Computed values

crystal; space group; method; result
BiSe; P63/mmc, #194; PBE+rVV10L; "volume of the conventional unit cell 110.3 Å³; number of atoms in the cell 4"
Ba2Pb(BO3)2; C2/m, #12; DFT (r2SCAN); "volume of the conventional unit cell 328.2 Å³; number of atoms in the cell 22"
AgAsO3; R-3, #148; DFT (r2SCAN); "volume of the conventional unit cell (hexagonal axes) 357.6 Å³; number of atoms in the cell 30"
Fr2KScBr2Cl4; I4/mmm; r²SCAN+SOC; "volume of the conventional unit cell 698.1 Å³; number of atoms in the cell 20"
Cs2HBr; R3m; r²SCAN+rVV10; "volume of the conventional unit cell (hexagonal axes, 12 atoms) 461.2 Å³; volume per atom 38.43 Å³"
La2Au2Pb; P4/mbm, #127; DFT (PBE); "volume of the conventional unit cell (10 atoms) 277.0 Å³; volume per atom 27.70 Å³"
Li6CuV2O6F3; P-1; r²SCAN+U; "volume of the conventional unit cell 155.7 Å³; number of atoms in the cell 18; volume per atom 8.650 Å³"
TlPbGaF6; P3, #143; PET-MAD-S 1.6 (machine-learned potential); "volume of the conventional unit cell 140.1 Å³; number of atoms in the cell 9; volume per atom 15.57 Å³"
B1 KF; -; PW91; "volume of the conventional unit cell 157.8 Å³; number of atoms in the cell 8; volume per atom 19.72 Å³"
Tl3NbS4; I-43m; r²SCAN+rVV10; volume of the conventional unit cell (Z = 2) 445.4 Å³
LaYMn2Co2P4; C222, #21; DFT (r2SCAN); volume of the conventional unit cell (20 atoms) 301.5 Å³
CrWF7; P-1, #2; r²SCAN+U+rVV10; "volume of the conventional unit cell (Z = 4) 473.0 Å³; volume per atom 13.14 Å³"